First-principles data

Crystal  Symmetry  Theory  Result
PtIrWNb  Pmmm, #47  DFT (r2SCAN)  absorption of a small sphere in water (400 to 700 nm) 8.8 μm²/μm³; absorption of a small sphere in water (700 to 1350 nm) 4.7 μm²/μm³
NaTlNpBr6  P-31c  r²SCAN+U  sizes of spin moments (with spin-orbit coupling, Np) 2.84 μB; net spin moment (with spin-orbit coupling) 2.88 μB per formula unit